First-principles data

orthorhombic Ba3Ag3Ga8 [Immm] / r2SCAN / wavelength (dip in reflectance): 630 nm / reflectance (dip in reflectance): 55 %
Bi2SiO5 [Cmc21], -1% biaxial strain in the (100) plane / HSE06 / theoretical smallest direct gap: 4.146 eV
orthorhombic Ru3Cu [Pmmm] / HSE06 / density of states within about 0.2 eV of the Fermi level: 0.744 states/eV per atom / mean Fermi velocity: 4.921 10⁵ m/s
triclinic KCdGeAs2 [P-1] / r²SCAN+rVV10 / shear modulus: 18 GPa / Young's modulus: 46 GPa
rhombohedral YRuRh2Ga4 [R-3m] / r2SCAN / interband ε2 (0.5 eV): 28 / interband ε2 (0.75 eV): 25 / interband ε2 (1 eV): 26 / interband ε2 (1.25 eV): 21 / interband ε2 (1.5 eV): 27 / interband ε2 (2 eV): 18
Ca2HfO4 [Pbam] / r2SCAN / depth of the self-trapped electron's level: 0.79 eV / electron self-trapping energy: 0.07 eV
amorphous Si60Al40 oxynitride with 11% N / r²SCAN+rVV10 (remark: a learned potential made the glass) / electronic dielectric constant: 2.56 / static dielectric constant: 5.66
trigonal Sr3S2Te [P-3m1] / PET-OMAD-S (machine-learned potential) / lowest optical phonon at the zone centre (negative if imaginary): 76.71 cm⁻¹ / mean lattice thermal conductivity at 300 K: 3.758 W/(m K) / lattice thermal conductivity across the c axis at 300 K: 3.815 W/(m K) / lattice thermal conductivity along the c axis at 300 K: 3.644 W/(m K) / mean lattice thermal conductivity at 300 K with a single isotope of each element: 3.796 W/(m K)
tetragonal Cs2Ca2BiSb [P4mm] / r²SCAN+rVV10 / gap slope with pressure: 207 meV/GPa / theoretical gap slope with log volume: -3.93 eV / theoretical least direct gap slope with log volume: -3.63 eV / hydrostatic bulk modulus: 19.0 GPa
orthorhombic Ba2Au3Pb [Pmm2], constrained to the Ba2Au3Ge lattice / PET-MAD-S 1.6 (machine-learned potential) / lowest optical phonon at the zone centre (negative if imaginary): 30.65 cm⁻¹
Ba2GdInSe5 [Cmc21], at 600 K / r²SCAN+rVV10 / median speed (heat carriers along the worst direction): 1.2 km/s / median lifetime (heat carriers along the worst direction): 9.9 ps
rhombohedral Pb3SnSTe3 [R3m], ε_[0001] = +2%, uniaxial / r²SCAN+rVV10 / energy relative to the unstrained cell: 1.556 meV/atom / uniaxial stress, positive in tension: 0.733 GPa